When the antifluorite-structured Li$_{2}$O(110)–Au(001) interface is calculated with r²SCAN+rVV10 (remark: this method failed a lab check: a work of adhesion's change between two substrates), the work of separation is 0.93 J/m², the work of adhesion (at most twice the metal's surface energy) is 0.93 J/m² and the contact angle is 109 degrees.
We ran r²SCAN on Zr$_{2}$O(PO$_{4}$)$_{2}$ (Cmce) and found that its rms displacement along one axis (O, 0 K) is 6.0 pm, its rms displacement along one axis (O, 300 K) is 9.5 pm, its rms displacement along one axis (P, 0 K) is 3.8 pm, its rms displacement along one axis (P, 300 K) is 6.1 pm, its rms displacement along one axis (Zr, 0 K) is 3.2 pm and its rms displacement along one axis (Zr, 300 K) is 6.1 pm.
When P incorporated on the S sublattice in Be$_{2}$Zn$_{3}$SSe$_{4}$ (I$\bar{4}$m2) (substitution level 1/5) is calculated with r²SCAN, the substitution energy is 2.66 eV.
We ran r²SCAN on CaAg4Ga2 (P42/mnm) and found that its interband ε2 (0.5 eV) is 68, its interband ε2 (0.75 eV) is 66, its interband ε2 (1 eV) is 46, its interband ε2 (1.25 eV) is 27, its interband ε2 (1.5 eV) is 21 and its interband ε2 (2 eV) is 12.
We ran r²SCAN+rVV10 on K$_{3}$ScP$_{2}$ (Ibam) and found that its rms displacement at 298 K (K, a) is 0.177 Å, its rms displacement at 298 K (K, b) is 0.177 Å, its rms displacement at 298 K (K, c) is 0.178 Å, its rms displacement at 298 K (Sc, a) is 0.111 Å, its rms displacement at 298 K (Sc, b) is 0.111 Å and its rms displacement at 298 K (Sc, c) is 0.098 Å.
When ScZrTaO$_{6}$ (P4$_{2}$nm) (-1.2% (001) biaxial strain) is calculated with r²SCAN, the lowest optical phonon at the zone centre (negative if imaginary) is 65.32 cm⁻¹.
We ran HSE on NaLi2MnO4 (Pmn21) and found that its computed least direct gap is 3.63 eV.
When the Ca$_{2}$Ag (110) surface (Pnma) (film thickness 5.3 Å) is calculated with HSE, the work function is 2.80 eV.
When the 119Sn Mössbauer resonance in Ca$_{2}$MgSn$_{3}$Te$_{6}$ (C2/m) is calculated with r²SCAN+rVV10, the mean isomer shift against CaSnO3 or SnO2 is 3.77 mm/s.
When TiTaNb (P3m1) is calculated with sX-LDA, the density of states within about 0.2 eV of the Fermi level is 1.151 states/eV per atom and the mean Fermi velocity is 3.438 10⁵ m/s.
When Mg5RhAu4 (P4/mmm) is calculated with r²SCAN, the states at the Fermi level per eV per atom of its element (Rh 4d) is 0.45 and the states at the Fermi level per eV per atom of its element (Au 5d) is 0.047.
When BiGaS$_{3}$ (Ama2) is calculated with HSE, the electronic permittivity is 6.61, the refractive index is 2.57, the birefringence is 0.455, the reflectance below the gap is 0.194 and the electronic polarisability is 19.9 Å³ per formula unit.